Simulation summary

Task: estimate the r2SCAN with HSE06 band edges result for a Ge-on-Cu antisite defect (Ge_Cu) in stannite Cu₂HgGeS₄ (remark: further charges may be stable).
Answer: FWHM at 300 K of the luminescence from electron capture by a centre of charge +2 0.33 eV

Task: estimate the r2SCAN with HSE06 band edges result for a H vacancy (V_H) in orthorhombic calcium hydride (Wyckoff position 4c at (0.36, 0.25, 0.43)) (remark: further charges may be stable).
Answer: photoluminescence linewidth at 300 K for recombination of a valence-band hole with the defect in charge state 0 0.69 eV